{"compound": "Ti2WGe2", "space_group": "P4/mbm", "method": "DFT (r2SCAN)", "unscreened plasma energy of the conduction electrons [eV]": 2.48, "lowest bare plasma energy over all polarisations [eV]": 2.40, "lowest plasmon frequency [eV]": 19.83, "solar absorptance of an opaque sample [%]": 45, "visible light transmittance of a 10 nm film [%]": 26, "hyperbolic bandwidth [eV]": 0.00}
{"compound": "Au2AgZn", "space_group": "P4/mmm", "method": "r2SCAN+SOC", "ΔHf [eV per atom]": -0.16}
{"compound": "V3Si on Si(100), with Se segregated at the interface", "method": "DFT (r2SCAN)", "interface energy [J/m²]": 1.05}
{"compound": "Sr3Rh2Sn7", "space_group": "Cmmm", "method": "DFT (r2SCAN)", "principal component of the electric field gradient at the rhodium site [×10²¹ V/m²]": -2.21, "(Vxx − Vyy)/Vzz at the Rh site": 0.64}
{"compound": "Mg4PtSn", "space_group": "C2/c", "method": "DFT (r2SCAN)", "hyperbolic bandwidth [eV]": 0.00, "mean imaginary part of the interband dielectric function from 800 to 2500 nm": 43}
{"compound": "RbOsH2Cl8", "space_group": "P-1", "method": "r2SCAN+rVV10 shifted to the HSE06 gap", "calculated blueshift of the absorption onset from the bandgap [eV]": 0.00, "direct absorption onset at α = 10 μm⁻¹ [eV]": 2.44, "direct absorption coefficient at 589 nm [per μm]": 0.00, "ideal solar cell efficiency for a 0.5 μm thick absorber with direct absorption only [%]": 15.8}
{"compound": "α-BaAl2Ge2", "method": "DFT (r2SCAN)", "magnetic moment per atom [μ_B/atom]": 0.00}
{"compound": "C12H17NS2", "space_group": "P21", "method": "r2SCAN+rVV10", "calculated smallest direct band-gap energy Eg,dir [eV]": 3.00}
{"compound": "K3YU2Te6", "space_group": "C2/m", "method": "r2SCAN+rVV10", "μ0M [T]": 0.16}
{"compound": "ordered SnTe0.8Se0.2", "space_group": "I4/mmm", "method": "r2SCAN+rVV10", "reflectance (λ = 450 nm) [%]": 69, "reflectance (λ = 550 nm) [%]": 73, "reflectance (λ = 633 nm) [%]": 74, "reflectance (λ = 650 nm) [%]": 73}
{"compound": "AgAl", "space_group": "Pmmn", "method": "DFT (r2SCAN)", "ε2 at 0.5 eV excluding the intraband (Drude) term": 41, "ε2 at 0.75 eV excluding the intraband (Drude) term": 37, "ε2 at 1 eV excluding the intraband (Drude) term": 51, "ε2 at 1.25 eV excluding the intraband (Drude) term": 56, "ε2 at 1.5 eV excluding the intraband (Drude) term": 47, "ε2 at 2 eV excluding the intraband (Drude) term": 31}
{"compound": "In2Te2Se", "space_group": "Cc", "method": "r2SCAN + spin-orbit coupling", "intrinsic carrier concentration at 600 K [cm⁻³]": 2e+14, "intrinsic carrier concentration at 900 K [cm⁻³]": 2.4e+16}